Simulation summary

Ti4SnN2Se (P-6m2) / r2SCAN / E_hull 43 meV/atom / E_coh per atom 5.62 eV/atom / density of states at the Fermi level 0.52 per eV per atom / unrenormalised electronic heat capacity coefficient 9.92 mJ/(mol K²) / density ρ 6.26 g cm⁻³ / energy of formation including the spin-orbit interaction -1.354 eV/atom
Ti2Co3RhIn2 (P4_2/mcm) / r²SCAN+DMFT at 600 K with a fixed double counting / smaller of the magnetic-ion shares of the valence and conduction band edge states in DMFT, taken as 0 when no gap exists or a wide band sets it 0.00 % / electronic heat capacity coefficient by DMFT 39.2 mJ/(mol K²)
Y6CN2S3 (C2/m) / r2SCAN / E_hull 10 meV/atom / E_coh per atom 6.17 eV/atom / density of states at the Fermi level 0.26 per eV per atom / unrenormalised electronic heat capacity coefficient 7.4 mJ/(mol K²) / density ρ 5.12 g cm⁻³
HfCoPdIn (F-43m) / PBEsol+DMFT / Sommerfeld coefficient γ 17.504 mJ/(mol K²)
MoNi2Al (P4/mmm) / r2SCAN / lowest optical phonon frequency at Γ (imaginary shown as negative) 160.5 cm^-1 / orientation-averaged linear thermal expansion coefficient α_L(300 K) 9.839 ×10⁻⁶ K⁻¹ / Grüneisen parameter at 300 K 2.018 / constant-pressure heat capacity (Cp) at 300 K 94.28 J/(mol K) / entropy at 298.15 K 111.92 J/(mol K)
Zr2PdIn (P4/mmm) / r2SCAN / E_hull 80 meV/atom / E_coh per atom 4.97 eV/atom / density of states at the Fermi level 0.70 per eV per atom / unrenormalised electronic heat capacity coefficient 6.60 mJ/(mol K²) / density ρ 8.35 g cm⁻³
BaAu2In (P63/mmc) / r2SCAN / E_hull 80 meV/atom / E_coh per atom 3.46 eV/atom / density of states at the Fermi level 0.51 per eV per atom / unrenormalised electronic heat capacity coefficient 4.84 mJ/(mol K²) / density ρ 9.65 g cm⁻³ / energy of formation including the spin-orbit interaction -0.637 eV/atom
Nd4MnOSe6 (P6_3mc) / r2SCAN / Cv (T = 50 K) 118 J/(mol K) / Cv (T = 100 K) 214 J/(mol K) / Cv (T = 200 K) 269 J/(mol K) / Cv (T = 298 K) 284 J/(mol K) / Cv (T = 600 K) 295 J/(mol K) / Cv (T = 1000 K) 298 J/(mol K)
Sc8Ga2Al (Immm) / r2SCAN / E_hull 75 meV/atom / E_coh per atom 4.10 eV/atom / density of states at the Fermi level 0.59 per eV per atom / unrenormalised electronic heat capacity coefficient 15.2 mJ/(mol K²) / density ρ 3.67 g cm⁻³
Sc2FeC2 (C2/m) / PBEsol+DMFT / Sommerfeld coefficient γ 22.165 mJ/(mol K²)
Ca8PtSn2 (C2/m) / r2SCAN / E_hull 53 meV/atom / E_coh per atom 3.22 eV/atom / density of states at the Fermi level 0.30 per eV per atom / unrenormalised electronic heat capacity coefficient 7.8 mJ/(mol K²) / density ρ 3.67 g cm⁻³ / energy of formation including the spin-orbit interaction -0.594 eV/atom
Mg4PdSn (C2/c) / r2SCAN / E_hull 69 meV/atom / E_coh per atom 2.69 eV/atom / density of states at the Fermi level 0.33 per eV per atom / unrenormalised electronic heat capacity coefficient 4.74 mJ/(mol K²) / density ρ 4.10 g cm⁻³ / energy of formation including the spin-orbit interaction -0.325 eV/atom
Ta2Zr2VN5 (P-6m2) / PBEsol+DMFT / Sommerfeld coefficient γ 10.92 mJ/(mol K²)
Ti4FeRh5 (P4/mmm) / r2SCAN / E_hull 69 meV/atom / E_coh per atom 5.75 eV/atom / density of states at the Fermi level 0.86 per eV per atom / unrenormalised electronic heat capacity coefficient 20.4 mJ/(mol K²) / density ρ 8.76 g cm⁻³
Ba2Sr2Y2Cu6O13 (Fmm2) / r2SCAN / Cv (T = 50 K) 115 J/(mol K) / Cv (T = 100 K) 278 J/(mol K) / Cv (T = 200 K) 450 J/(mol K) / Cv (T = 298 K) 525 J/(mol K) / Cv (T = 600 K) 595 J/(mol K) / Cv (T = 1000 K) 612 J/(mol K)
CaRu2S4O2 (C2) / PBEsol+DMFT / Sommerfeld coefficient γ 12.870 mJ/(mol K²)
CoPtCu10 (C2/m), 3 GPa / PBEsol+DMFT / Sommerfeld coefficient γ 47.30 mJ/(mol K²)
glassy Si0.29C0.36N0.09H0.26 (1.934 g/cc) / r²SCAN+rVV10 (remark: a learned potential made the glass) / phonon contribution to the entropy at 300 K 1.097 k_B per atom / energy of zero-point motion 155 meV/atom
Y2Au4ZnAl3 (P-4m2) / r2SCAN / E_hull 19 meV/atom / E_coh per atom 4.14 eV/atom / density of states at the Fermi level 0.45 per eV per atom / unrenormalised electronic heat capacity coefficient 10.7 mJ/(mol K²) / density ρ 9.49 g cm⁻³ / energy of formation including the spin-orbit interaction -0.757 eV/atom
CaSn3Se4 (Cmmm) / r²SCAN+rVV10 / E_hull 58 meV/atom / E_coh per atom 3.81 eV/atom / density of states at the Fermi level 0.003 per eV per atom / unrenormalised electronic heat capacity coefficient 0.064 mJ/(mol K²) / density ρ 5.51 g cm⁻³ / energy of formation including the spin-orbit interaction -0.876 eV/atom
Ba4Hf3O10 (I4/mmm) / r²SCAN, harmonic, at constant volume / constant-volume heat capacity at 298 K (r2SCAN, harmonic approximation) 357 J/(mol K)
Ca4Ni2RhC5 (C2/m) / r2SCAN / E_hull 20 meV/atom / E_coh per atom 5.38 eV/atom / density of states at the Fermi level 0.21 per eV per atom / unrenormalised electronic heat capacity coefficient 5.9 mJ/(mol K²) / density ρ 3.81 g cm⁻³
V3CrIr6 (P2_1/m) / r2SCAN / E_hull 36 meV/atom / E_coh per atom 6.50 eV/atom / density of states at the Fermi level 0.65 per eV per atom / unrenormalised electronic heat capacity coefficient 15.2 mJ/(mol K²) / density ρ 16.45 g cm⁻³ / energy of formation including the spin-orbit interaction -0.478 eV/atom
CaCuAgIn (F-43m) / r2SCAN / E_hull 133 meV/atom / E_coh per atom 3.02 eV/atom / density of states at the Fermi level 0.41 per eV per atom / unrenormalised electronic heat capacity coefficient 3.88 mJ/(mol K²) / density ρ 6.78 g cm⁻³